Simulation summary

copper cadmium germanium sulfide (Cu2CdGeS4) [I-42m] by r2SCAN => electron effective mass m* 0.14 m_0
thallium bismuth ditelluride (TlBiTe2) [R-3m], (10-14) face, terminated by Te over TlBi by r2SCAN+rVV10 => surface energy 0.3 J m-2
Al3B2P4Sb [R3m] by r2SCAN => density of states N(E) averaged over approximately EF ± 0.2 eV 0.132 states/eV per atom
cadmium metaborate (CdB2O4) [Cccm] by r2SCAN => V/N 9 Å³/atom
lithium ytterbium sulfide (LiYbS2) [R-3m] by r2SCAN => electric field gradient Vzz at Li 0.02 ×10²¹ V/m², electric field gradient Vzz at S 1.68 ×10²¹ V/m², EFG asymmetry parameter η at the S site 0.08, S quadrupolar coupling magnitude 2.81 MHz, highest S NQR frequency 1.41 MHz
(001) RaSn2O5 surface [Cmce] by HSE06, as a correction to r2SCAN (remark: the crystal distorts in a learned potential) => E_vac − EC (HSE06) 3.24 eV, surface IP (HSE06, most stable facet) 6.42 eV
KVH2Cl8 [P-1] by r2SCAN+rVV10 => formation energy relative to the convex hull 36 meV atom⁻¹, crystal binding energy relative to isolated atoms 2.97 eV/atom, density 2.17 g cm⁻³
Rb2ScSi4O10F [I4/m] by r2SCAN => average QTAIM charge of Rb 0.88 e, average QTAIM charge of Sc 2.23 e, average QTAIM charge of Si 3.34 e, average QTAIM charge of O -1.66 e, average QTAIM charge of F -0.80 e
Zr2CoGa8 [P4/mmm] by r2SCAN => average Bader volume of Zr 14.7 Å³, average Bader volume of Co 13.4 Å³, average Bader volume of Ga 17.0 Å³
Ba2Ge5N8 [Pmn21] by HSE06 => calculated direct gap Eg^dir 3.39 eV, calculated band gap including spin-orbit coupling 3.39 eV
C4H5NO4S [P-1], +3% isotropic strain within the (001) plane by HSE06+D3 => longest N–X distance (X = first-shell neighbor) 1.044 Å
Lu5Ga3 [P63/mcm] by r2SCAN+rVV10 => V/N 23 Å³/atom